Computed values

* SnGe [P63mc]: WC unit-cell volume 116.6 Å³, number of atoms in the cell 4, volume per atom 29.14 Å³
* monoclinic Be₂Pb₂PAs₃ [C2]: DFT-PBEsol unit-cell volume 357.1 Å³, number of formula units Z 2
* As4Se3O4 [Amm2]: DFT-PBEsol unit cell volume 347.8 Å³, number of formula units Z 2
* monoclinic C₂H₃ON₅ [P2₁/m]: r2SCAN+rVV10 unit-cell volume 205.5 Å³, number of atoms in the cell 22
* monoclinic Al₃BN₄ [Cm]: DFT-r2SCAN unit cell volume 148.5 Å³, number of formula units Z 2, volume per atom 9.280 Å³
* HfPtSi [Pnma]: DFT-r2SCAN unit cell volume 192.0 Å³, number of formula units Z 4
* RuCo2Ni2 [R-3m]: MACE-MPA-0 (machine-learned potential) cell volume V (hexagonal axes, 15 atoms) 176.9 Å³, volume per atom 11.79 Å³
* tetragonal V₂NbIr₃ [P4/mmm]: DFT-HSE06 cell volume V 84.95 Å³, number of formula units Z 1
* cubic ZnSb₂ [Pa3̄]: PET-OMat-S (machine-learned potential) volume of the conventional unit cell (Z = 4) 304.6 Å³
* cubic CdSn₃Se₄ [Pm3̄m]: PET-OMAD-S (machine-learned potential) volume of the unit cell (Z = 1) 202.4 Å³
* monoclinic LiBa₂GaO₄ [P2₁/m]: DFT-r2SCAN volume of the unit cell 248.3 Å³, number of atoms in the cell 16
* Ni2TeS3 [R-3m]: r2SCAN+rVV10 unit cell volume (hexagonal axes, 36 atoms) 662.4 Å³